| crystal | space group | functional | energetic preference for ferromagnetism over the lowest-lying alternative ordering [meV per magnetic atom] |
|---|---|---|---|
| CuNiF7 | P-1, no. 2 | r²SCAN | -10 |